Simulation summary

| formula | symmetry | method | result |
|---|---|---|---|
| TiCoAg | I4mm, tetragonal | PET-OMat-S (machine-learned potential) | shear modulus (Hill average) 41.03 GPa; Young's modulus (Hill average) 111.1 GPa; elastic constant C11 163.6 GPa; elastic constant C12 139.1 GPa; elastic constant C13 98.59 GPa; elastic constant C33 154.6 GPa |
| AgAlSe2O8 | C2/m | DFT (PBEsol) | shear modulus (Hill average) 23.52 GPa; Young's modulus (Hill average) 59.61 GPa; Poisson's ratio (Hill average) 0.267; longitudinal speed of sound in a polycrystal 4.099 km/s; transverse speed of sound in a polycrystal 2.310 km/s; elastic Debye temperature 323.6 K |
| Hf2TaNbC4 | Cmmm, orthorhombic | PET-OMat-S (machine-learned potential) | shear modulus (Hill average) 185.9 GPa; Young's modulus (Hill average) 451.5 GPa; Poisson's ratio (Hill average) 0.215; longitudinal speed of sound in a polycrystal 6.562 km/s; transverse speed of sound in a polycrystal 3.956 km/s; elastic Debye temperature 571.0 K |
| SrPbF6 | R-3, rhombohedral | DFT (PBEsol) | shear modulus (Hill average) 16.67 GPa; Young's modulus (Hill average) 44.41 GPa; elastic constant C11 69.13 GPa; elastic constant C12 34.91 GPa; elastic constant C13 19.85 GPa |
| Lu2Ge2O7 | C2/m, monoclinic | DFT (PBEsol) | shear modulus (Hill average) 51.66 GPa; Young's modulus (Hill average) 137.7 GPa; Poisson's ratio (Hill average) 0.333; longitudinal speed of sound in a polycrystal 5.513 km/s; transverse speed of sound in a polycrystal 2.762 km/s |
| La2Au | R-3m | PET-OMat-S (machine-learned potential) | shear modulus (Hill average) 8.51 GPa; Young's modulus (Hill average) 23.52 GPa; elastic constant C11 45.17 GPa; elastic constant C12 34.25 GPa; elastic constant C13 27.08 GPa; elastic constant C33 37.36 GPa |
| BaTaNO2 | P4mm, tetragonal | SevenNet-0+D3(BJ) (machine-learned potential) | shear modulus (Hill average) 92.61 GPa; Young's modulus (Hill average) 230.9 GPa; elastic constant C11 340.6 GPa; elastic constant C12 108.5 GPa; elastic constant C13 95.72 GPa; elastic constant C33 169.2 GPa |
| CaB2C2 | I4/mcm, tetragonal | PET-OMAD-S (machine-learned potential) | shear modulus (Hill average) 99.71 GPa; Young's modulus (Hill average) 242.0 GPa; elastic constant C11 447.3 GPa; elastic constant C12 214.1 GPa; elastic constant C13 18.83 GPa; elastic constant C33 147.1 GPa |
| Ag4Cu2Ni3 | Cm, monoclinic | PET-OMat-S (machine-learned potential) | shear modulus (Hill average) 32.23 GPa; Young's modulus (Hill average) 88.88 GPa; highest zone-centre vibration of the computed cell 256.5 cm⁻¹; energy of mixing from Ag4Cu5 and Ag4Ni5 in the C2/m structure 12.03 meV/atom; Poisson's ratio (Hill average) 0.379; longitudinal speed of sound in a polycrystal 4.137 km/s |
| Hf3Ni2Si4 | C2/m | PET-OMat-S (machine-learned potential) | shear modulus (Hill average) 83.08 GPa; Young's modulus (Hill average) 213.7 GPa; Poisson's ratio (Hill average) 0.286; longitudinal speed of sound in a polycrystal 5.444 km/s; transverse speed of sound in a polycrystal 2.981 km/s; elastic Debye temperature 400.3 K |
| KLaTe2 | R-3m, rhombohedral | DFT (PBEsol) | shear modulus (Hill average) 15.42 GPa; Young's modulus (Hill average) 38.83 GPa; elastic constant C11 52.48 GPa; elastic constant C12 15.35 GPa; elastic constant C13 17.74 GPa |
| CaPdTe | F-43m | DFT (PBEsol) | shear modulus (Hill average) 32.92 GPa; Young's modulus (Hill average) 85.48 GPa; elastic constant C11 111.2 GPa; elastic constant C12 50.44 GPa; elastic constant C44 34.74 GPa; Poisson's ratio (Hill average) 0.298 |